Simulation summary

DFT-r2SCAN run on rhombohedral cadmium phosphite (CdHPO3) (R-3, No. 148), at a temperature of 300 K finished: lattice thermal conductivity (κl) along [100] = 1.8 W m⁻¹ K⁻¹, κph ∥ b = 1.8 W m⁻¹ K⁻¹, κph ∥ c = 2.1 W m⁻¹ K⁻¹
r2SCAN+rVV10 run on AsTeSe3 (P21/m) finished: modulus of rigidity (G) = 14.1 GPa, elastic modulus (E) = 36.8 GPa, lateral contraction ratio ν = 0.31, theoretical density = 5.56 g/cc, inverse volume compressibility = 28.6 GPa, universal elastic anisotropy index = 2.9
DFT-r2SCAN run on orthorhombic HfNi2Cu intermetallic (Pmmn, No. 59) finished: average Bader charge of Hf = 1.61 e, average Bader charge of Ni = -0.61 e, average Bader charge of Cu = -0.40 e
DFT-HSE06 run on trigonal Sn3Ge4C (P3m1, No. 156), uniaxially strained by +2% along [0001], zero transverse strain (remark: doubtful) finished: mean density of states in a window of roughly ±0.2 eV centred on EF = 0.098 states/eV per atom
DFT-r2SCAN run on Ta2GaC MAX phase (P63/mmc) finished: N(EF) with SOC = 0.41 per eV per atom
DFT-r2SCAN run on tetragonal Zr4O5N2 (I4cm, No. 108) finished: average vibrational frequency of the zirconium atoms = 216 cm^-1, average vibrational frequency of the oxygen atoms = 444 cm^-1, average vibrational frequency of the nitrogen atoms = 534 cm^-1
DFT-r2SCAN run on K2CdPb (Cmcm), (001) surface, ending in K2Pb over Cd finished: vacuum work function = 2.81 eV
r2SCAN with HSE06's shift run on amorphous In2O3-Ga2O3-ZnO (molar ratio 73.6:15.1:11.3) (remark: a learned potential made the glass) finished: index of refraction (n) for 633 nm light = 2.100
DFT-r2SCAN run on monoclinic cobalt vanadium sulfide (CoVS3) (P2_1/m, No. 11) finished: mean density of states in a window of roughly ±0.4 eV centred on EF = 0.451 states/eV per atom
DFT-r2SCAN run on BaTiO3 (C2/m) finished: magnitude of the Ti quadrupole coupling constant = 33.5 MHz, Ti NQR frequency ν_NQR (highest line) = 7.17 MHz
DFT-r2SCAN run on monoclinic GeTaN3 (C2/m, No. 12) finished: theoretical density = 8.49 g/cc, decomposition energy ΔEd (compound minus competing phases) = 89 meV atom⁻¹, cohesive energy of the solid = 5.91 eV atom⁻¹
DFT-r2SCAN run on orthorhombic lithium ruthenium oxide (LiRu2O4) (Pnma, No. 62) finished: Ru 4d contribution to N(EF) in states per eV per Ru atom = 0.79, O 2p contribution to N(EF) in states per eV per O atom = 0.16
DFT-r2SCAN run on KOsO4 (I41/a) finished: electron effective mass mn* (density of states) = 7.6 mₑ, conduction band effective density of states Nc at room temperature = 5.3e+20 cm⁻³, energy of the next same-spin conduction band above the lowest conduction band = 0.26 eV, effective mass (holes) = 21 mₑ, hole density-of-states effective mass = 29 mₑ, valence band effective density of states Nv at room temperature = 4e+21 cm⁻³
r2SCAN+rVV10 run on TaS3 (10-1) (P2_1/m)/Ba2ZnSb2 (010) (Ibam) (remark: this method failed a lab check: work of separation) finished: work of separation = 0.58 J m-2
r2SCAN+rVV10, harmonic run on CaY2Po4 (C2/m) finished: lowest zone-centre optical mode frequency calculated with r2SCAN (negative if imaginary) = 48 cm^-1, highest Γ-point phonon frequency without LO-TO splitting (r2SCAN) = 191 cm^-1, DFT (r2SCAN) frequency of the lowest-lying period-doubling lattice mode (imaginary taken as negative) = 24 cm^-1, largest imaginary phonon frequency (r2SCAN, given as negative, 0 if none) = 0 cm^-1, maximum phonon energy ħω_max (r²SCAN) = 198 cm^-1, average phonon frequency (r2SCAN) = 99 cm^-1
DFT-r2SCAN run on CsBi4Te6 (C2/m), +2% biaxial strain in the (100) plane finished: computed lowest direct bandgap = 0.657 eV [lab value: unstrained CsBi4Te6 (C2/m): band gap 0.08 eV (approximate)]